Crystal	Space group	Theory	11 component of the elastic stiffness tensor in Voigt notation [GPa]	12 component of the elastic stiffness tensor in Voigt notation [GPa]	13 component of the elastic stiffness tensor in Voigt notation [GPa]	33 component of the elastic stiffness tensor in Voigt notation [GPa]	44 component of the elastic stiffness tensor in Voigt notation [GPa]	14 component of the elastic stiffness tensor in Voigt notation [GPa]
Co3 Ge2 Zn2	R-3m	r2SCAN meta-GGA	283	131	80.2	234	60.0	7.5